DFT results

tetragonal SrCa2 in I4/mmm was studied in r2SCAN, where its average QTAIM atomic volume of Sr equals 35.0 Å³ and its average QTAIM atomic volume of Ca equals 53.0 Å³.

Within r2SCAN+rVV10, orthorhombic Tl2SrInCl5 in Cmc2_1 is found to have an average QTAIM atomic volume of Tl of 32.5 Å³, an average QTAIM atomic volume of Sr of 18.7 Å³, an average QTAIM atomic volume of In of 35.7 Å³ and an average QTAIM atomic volume of Cl of 34.8 Å³.

Within r2SCAN+rVV10, Cu2MnGeTe4 in I-42m is found to have an average QTAIM atomic volume of Cu of 16.8 Å³, an average QTAIM atomic volume of Mn of 17.3 Å³, an average QTAIM atomic volume of Ge of 21.0 Å³ and an average QTAIM atomic volume of Te of 36.9 Å³.

Within r2SCAN+rVV10, rhombohedral K3La3PaS8 in R-3m is found to have an average QTAIM atomic volume of K of 21.9 Å³, an average QTAIM atomic volume of La of 21.6 Å³, an average QTAIM atomic volume of Pa of 20.4 Å³ and an average QTAIM atomic volume of S of 36.0 Å³.

Within r2SCAN, monoclinic Cs2ZnO2 in P2_1/c is found to have an average QTAIM atomic volume of Cs of 35.1 Å³, an average QTAIM atomic volume of Zn of 13.3 Å³ and an average QTAIM atomic volume of O of 17.7 Å³.

Within r2SCAN, orthorhombic MnMoN2 in Pbcm is found to have an average QTAIM atomic volume of Mn of 9.0 Å³, an average QTAIM atomic volume of Mo of 10.6 Å³ and an average QTAIM atomic volume of N of 10.3 Å³.

Within r2SCAN, orthorhombic Li8Nd7Ge10 in Cmmm is found to have an average QTAIM atomic volume of Li of 3.5 Å³, an average QTAIM atomic volume of Nd of 22.1 Å³ and an average QTAIM atomic volume of Ge of 32.8 Å³.

Within r2SCAN, orthorhombic SrRu2Ge2 in Fddd is found to have an average QTAIM atomic volume of Sr of 19.3 Å³, an average QTAIM atomic volume of Ru of 21.9 Å³ and an average QTAIM atomic volume of Ge of 19.7 Å³.